Simulation summary

| Crystal | Symmetry | Method | Strongest infrared line [cm-1] | Strongest infrared line's intensity [km/mol] | Total infrared intensity [km/mol] | Highest polar longitudinal frequency [cm-1] |
|---|---|---|---|---|---|---|
| VGaF4 | C2/c | r2SCAN+U and HSE06 | 456 | 767 | 2646 | 625 |
| Ru2Lu2O7 | Fd-3m | PBEsol+U | 591 | 5132 | 11122 | 701 |